Calculated properties

Ti4Fe5Al in P4/mmm by DFT (PBEsol) (remark: without LO-TO splitting) -> highest optical phonon frequency at Γ 406 cm^-1
ordered CdS0.25Se0.75 in R3m, (0001) plane strained biaxially by -1% by Stillinger-Weber (force field) (remark: without LO-TO splitting) -> highest optical phonon frequency at Γ 363 cm^-1
Li2ZnSnSe2Te2 in C2 by DFT (PBEsol) (remark: without LO-TO splitting) -> highest optical phonon frequency at Γ 367 cm^-1
Cd2OTe in I-42d by hybrid DFT (HSE06) (remark: without LO-TO splitting) -> highest optical phonon frequency at Γ 406 cm^-1